DFT results

We ran PBEsol on Lu3Ni2Rh (space group P4/mmm) and found that its incompressibility is 115 GPa.
When SiSnTe3 (space group P-31m) is calculated with r²SCAN+rVV10, the lattice parameter along the a axis is 7.115 angstrom, the unit-cell parameter c is 7.210 angstrom, the calculated density is 5.565 g/cm^3, the nearest-neighbor distance averaged over all atoms is 2.591 angstrom, the shortest center-to-vertex distance in the Si coordination polyhedron is 2.326 angstrom and the distance from silicon to the furthest atom in its first coordination sphere is 2.515 angstrom.
When tetragonal ZrH2 (101) grown on monoclinic ZrSe3 (001) is calculated with r²SCAN+rVV10, the minimum distance across the interface d_min is 2.47 angstrom and the interface dipole (ID) is -1.14 eV.
We ran r2SCAN on the AuPb4Rb3(100) surface (space group Pmmn) (Pb termination above Rb3AuPb2) and found that its occupied surface-state level above the bulk VBM is 0.26 eV and its isotropic surface stress f (tensile positive) is 0.0 N/m.
We ran r²SCAN+D3(BJ) on C10H14MgN4O8 (space group P-1) (at 3 GPa) (remark: doubtful) and found that its m_e* is 2.24 m0.
We ran r²SCAN+rVV10 on Br2O2Pb3 (space group Pnma) and found that its incompressibility is 28 GPa.
When fluorite-type CoSi2 (space group Fm-3m) is calculated with optB86b-vdW, the lattice parameter along the a axis is 5.345 angstrom. In the lab, it shows a = 5.367 Å (CaF2 type (C1), X-ray diffraction).
We ran r2SCAN on C2GaSiV4 (space group P-6m2) and found that its n(Si 3p) per atom summed over filled states is 2.9, its occupied Si 3p band centre relative to E_F is -4.08 eV, its n(C 2p) per atom summed over filled states is 3.3 and its occupied C 2p band centre relative to E_F is -4.66 eV.
We ran r²SCAN+U on B2CrGaO6 (space group R-3) and found that its ab-plane hole mass is 4.4 m0 and its hole effective mass along c is 2.2 m0.
We ran r2SCAN on the GeHoLi(20-21) surface (space group P-62m) and found that its surface energy per unit area is 1.2 J m-2.
We ran r2SCAN on CaAg8Zn4 (space group I4/mmm) and found that its bare Drude plasma energy is 6.66 eV, its minimum principal-axis bare plasma energy ħω_p,min is 6.56 eV, its lowest plasmon excitation energy is 7.60 eV, its −Re(ε)/Im(ε) at a wavelength of 633 nm is 1.8, its solar absorptivity of the opaque material is 18 % and its daylight transmission at 10 nm thickness is 32 %.
When amorphous Si65N35 at 2.270 g/cm³ is calculated with r²SCAN+rVV10 (remark: a learned potential made the glass; this method failed its lab check; its conductivities tend to be low), the harmonic (Allen-Feldman) thermal conductivity at 100 K is 0.380 W/(m K), the harmonic (Allen-Feldman) thermal conductivity at 150 K is 0.544 W/(m K), the harmonic (Allen-Feldman) thermal conductivity at 200 K is 0.651 W/(m K), the harmonic (Allen-Feldman) thermal conductivity at 250 K is 0.721 W/(m K), the harmonic (Allen-Feldman) thermal conductivity at 400 K is 0.825 W/(m K) and the harmonic (Allen-Feldman) thermal conductivity at 500 K is 0.856 W/(m K).